DFT results

CuPt<sub>4</sub>Pd<sub>7</sub> (space group P-3m1, No. 164) | r2SCAN | PDOS(E<sub>F</sub>) of palladium 4d orbitals per eV per atom of Pd: 1.55 | PDOS(E<sub>F</sub>) of platinum 5d orbitals per eV per atom of Pt: 1.49 | PDOS(E<sub>F</sub>) of copper 3d orbitals per eV per atom of Cu: 0.36
In4Ga3Te6Se (space group P-1), neutral Te vacancy (next to 2 Ga and 4 In), 28-atom cell, from the pure elements | PBEsol | ΔE<sub>f</sub>: 1.10 eV
Na3In3GeI8 (space group R-3m) | r²SCAN+rVV10 | energy above the ground-state hull: 88 meV per atom | E<sub>coh</sub>: 2.61 eV/atom | crystal density: 4.33 g/cm³ | ΔH<sub>f</sub> (incl. SOC): -0.793 eV/atom
AuPd<sub>4</sub>Mn<sub>5</sub> (space group P4/mmm, No. 123) | r2SCAN (remark: metallic, and in good metals electrons carry most of the heat) | K/G: 2.12 | longitudinal elastic wave velocity (v<sub>l</sub>): 4.74 km s⁻¹ | shear wave velocity: 2.55 km s⁻¹ | Debye sound velocity v<sub>D</sub>: 2.85 km s⁻¹ | T<sub>D</sub>: 343 K | lower limit of lattice thermal conductivity: 0.90 W/m·K
In<sub>2</sub>SiO<sub>5</sub> (space group Pnnm, No. 58) | r2SCAN | energy spacing of the two uppermost valence bands: 0.00 eV
Ba2Ca2BiPO (space group I4mm), at 300 K | r²SCAN+rVV10 | phonon frequency below which 50% of the heat is carried for a grain size of 100 nm: 58 cm^-1 | phonon frequency below which 90% of the heat is carried for a grain size of 100 nm: 220 cm^-1
Zn<sub>2</sub>Sc (space group P-62m, No. 189) | LDA (remark: doubtful: it includes the strain energy of another functional's geometry) | energy relative to the P6/mmm phase: 11.38 meV per atom
CaIn5O8 (space group R-3m) | r2SCAN | root-mean-square band velocity at E<sub>F</sub>: 7.93 10⁵ m/s | plasma energy along the a direction: 2.96 eV | intraband plasma frequency for b-axis polarisation: 2.96 eV | intraband plasma frequency for c-axis polarisation: 3.18 eV
W<sub>2</sub>CuBiO<sub>8</sub> (space group P-1, No. 2) | r²SCAN+SOC (remark: The undoped crystal's own electrons and holes change the coefficient by 10 μV/K or more up to 10¹⁸ per cm³ at 600 K and up to 10¹⁹ at 900 K, and the second set's often at heavier doping and lower temperature too. Those values, of which some even have their sign reversed, hang on the gap, and on giving electrons and holes the same relaxation time. r2SCAN usually makes a gap too narrow. HSE06 gives these bands a gap of 1.81 eV; The holes are so heavy that they may hop rather than move in bands, which the calculation assumes) | ratio of electrical conductivity to relaxation time along the highest-conductivity axis at 600 K without doping: 0.0036 ×10¹⁸ per Ω m s | ratio of electrical conductivity to relaxation time along the highest-conductivity axis at 900 K without doping: 0.11 ×10¹⁸ per Ω m s | undoped electrical conductivity over relaxation time along the second principal axis at 600 K: 0.00094 ×10¹⁸ per Ω m s | undoped electrical conductivity over relaxation time along the second principal axis at 900 K: 0.029 ×10¹⁸ per Ω m s | undoped conductivity-to-relaxation-time ratio in the third most conductive principal direction at 600 K: 0.00079 ×10¹⁸ per Ω m s | undoped conductivity-to-relaxation-time ratio in the third most conductive principal direction at 900 K: 0.024 ×10¹⁸ per Ω m s
ScSbO<sub>4</sub> (space group P2/c, No. 13) | r2SCAN | r2SCAN-BTE phonon thermal conductivity at 300 K, maximised over all directions: 18.06 W/m·K | ratio of lattice thermal conductivity to coefficient of linear thermal expansion at 300 K (r2SCAN): 3.54 MW/m
BaLi<sub>2</sub>Te<sub>2</sub> (space group I4/mmm, No. 139) | SCAN+rVV10 | ΔE<sub>f</sub>: -1.48 eV/atom
Li<sub>2</sub>PtO<sub>3</sub> (lithium platinate) (space group C2/m, No. 12), at T = 300 K | r2SCAN | a-axis κ<sub>ph</sub> within one 100 nm crystallite: 3.9 W/m·K | intragrain lattice thermal conductivity along b for a grain size of 100 nm: 3.7 W/m·K | intragranular κ<sub>lat</sub> along the c axis (grain size 100 nm): 2.2 W/m·K
ZrBa<sub>4</sub>O<sub>6</sub> (space group R-3c, No. 167), (01-12) surface plane, top layer O, then Ba, from the bulk band edges | r2SCAN | VBM depth below vacuum: 4.61 eV
C<sub>12</sub>H<sub>6</sub>N<sub>4</sub> (space group P2<sub>1</sub>/c, No. 14) | r²SCAN+rVV10 | computed E<sub>g</sub> (direct): 3.55 eV
Ca3Hf2ZrN6 (space group C2/m), at 300 K | r2SCAN | phonon frequency below which 50% of the heat is carried for a grain size of 100 nm: 129 cm^-1 | phonon frequency below which 90% of the heat is carried for a grain size of 100 nm: 341 cm^-1
BaNiMo₂O₈ (space group R3̄, #148) | r²SCAN+U | magnetic polarization J: 0.14 T
Ga<sub>3</sub>InPd<sub>12</sub> (space group P4/mmm, No. 123) | r2SCAN | ΔE<sub>f</sub>: -0.45 eV/atom
Al<sub>4</sub>InP<sub>4</sub>Sb (space group R3m, No. 160), +3% equibiaxial strain in (0001) | PET-OMAD-S (machine-learned potential) | mean atomic volume: 23.9 Å³ per atom
MgBeSe2 (space group I-42d), Li on Mg's site | r²SCAN with HSE06 band edges (remark: further charges may be stable) | (0/−1) thermodynamic transition level above the valence band edge: 0.78 eV | (0/−1) thermodynamic transition level below the conduction band edge: 2.87 eV
GaAuSc<sub>4</sub>O (space group Cmcm, No. 63) | r2SCAN | −ε<sub>1</sub>/ε<sub>2</sub> at 633 nm: 0.05 | fraction of incident sunlight absorbed by an opaque specimen: 46 % | daylight transmission at 10 nm thickness: 27 % | hyperbolic spectral bandwidth Δ(ħω): 0.00 eV | average interband ε₂ between 800 and 2500 nm: 30
CaF2-type cobalt disilicide, dilute solid solution of tin | r2SCAN (remark: it replaces Si; with a chemical potential of -0.25 eV for the replaced atom) | heat of solution with respect to the pure elemental solute: 1.59 eV
InPdAgO<sub>4</sub> (space group Imma, No. 74), at T = 600 K | r2SCAN | phonon frequency below which 50% of the heat is carried for a grain size of 100 nm: 109 cm^-1 | phonon frequency below which 90% of the heat is carried for a grain size of 100 nm: 346 cm^-1
NaSbTeS (space group R3m, No. 160) | r²SCAN+rVV10 | basal-plane hole effective mass: 0.56 mₑ | c-axis hole mass m<sub>h</sub>,c: 1.6 mₑ
PdGdSb<sub>2</sub> (space group P4/nmm, No. 129) | PBEsol | mean atomic volume: 22.9 Å³ per atom
Sr5Mn5O13 (space group P4/m) | r²SCAN+U | elastic stiffness C16: -11.0 GPa
CaRh2In (space group Fm-3m) | r2SCAN | PDOS(E<sub>F</sub>) of calcium 3d orbitals per eV per atom of Ca: 0.17 | PDOS(E<sub>F</sub>) of rhodium 4d orbitals per eV per atom of Rh: 0.59 | PDOS(E<sub>F</sub>) of indium 5s orbitals per eV per atom of In: 0.099 | PDOS(E<sub>F</sub>) of indium 5p orbitals per eV per atom of In: 0.26
Fe<sub>2</sub>K<sub>9</sub>S<sub>7</sub> (space group P2<sub>1</sub>3, No. 198) | HSE06 | computed band gap: 2.92 eV
Ir<sub>4</sub>MgLa<sub>2</sub>Si<sub>3</sub> (space group P-4m2, No. 115) | r2SCAN | Bader partial charge averaged over La sites: 1.60 e | Bader partial charge averaged over Mg sites: 1.56 e | Bader partial charge averaged over Ir sites: -1.70 e | Bader partial charge averaged over Si sites: 0.67 e
Ir<sub>3</sub>Dy<sub>2</sub>Ge<sub>5</sub> (space group Ibam, No. 72) | r2SCAN | Ge 4p electron count per atom (filled states): 2.8 | E<sub>F</sub>-referenced center of mass of the occupied Ge 4p partial DOS: -4.08 eV
Ca5Al2N4 (space group Cmce) | r2SCAN | Bader partial charge averaged over Ca sites: 1.40 e | Bader partial charge averaged over Al sites: 1.15 e | Bader partial charge averaged over N sites: -2.22 e
Y2Mn2O5 (space group Pnnm) | HSE06 | net spin moment: 0.00 μB/atom
NbZr<sub>2</sub>ScC<sub>4</sub> (space group P-1, No. 2) | MS1 | density of electronic states g(E) within roughly 0.4 eV on either side of the Fermi level: 0.156 states/eV per atom